* 47.7ZnO-16.3In2O3-27.9SnO2-8.1WO3 glass (mol%): r2SCAN+rVV10 (remark: a learned potential made the glass) ion-clamped dielectric constant 4.28, relative permittivity εr (static) 16.2